DFT results

Crystal, Symmetry, System, Theory, Remark, Result
rhombohedral B6HfO18Sr7, R-3, "O_{i}, in the growth limit that most favours this defect", r²SCAN with HSE06 band edges, further charges may be stable, midgap formation energy 1.07 eV
Ca3Zn4Sn2, C2/m, -, r²SCAN, "metallic, and in good metals electrons carry most of the heat", bulk-to-shear modulus ratio 1.33; longitudinal sound velocity vL 4.21 km s⁻¹; transverse sound velocity 2.58 km s⁻¹; mean sound velocity vm 2.85 km s⁻¹; Debye temperature θD 298 K; minimum lattice thermal conductivity 0.64 W m⁻¹ K⁻¹
tetragonal Br4FU, I4/m, -, r²SCAN+rVV10, -, U-projected spin moment magnitude from a calculation with spin-orbit coupling 0.95 μB
hexagonal Au3BiCa2, P6/mmm, -, r²SCAN, -, perceptual lightness L* 68; colour parameter a* 8; colour coordinate b* -2; C* 8
tetragonal Al5N3P2, I4/mmm, -, r²SCAN+D4, doubtful: it includes the strain energy of another functional's geometry, formation enthalpy -0.56 eV/atom
rhombohedral calcium orthoborate, R-3c, "O_{i}, in the growth limit that most favours this defect", r²SCAN with HSE06 band edges, -, midgap formation energy 1.43 eV
trigonal GaLa3P4, P3m1, -, r²SCAN+rVV10, -, density 4.89 g/cc; decomposition energy ΔEd (compound minus competing phases) 71 meV per atom; crystal binding energy relative to isolated atoms 5.16 eV/atom; Fermi-level density of states 0.09 per eV per atom
trigonal CaCu2Ge2Sc, P-3m1, -, HSE12, -, lowest zone-center optical phonon frequency (negative if imaginary) 48.13 1/cm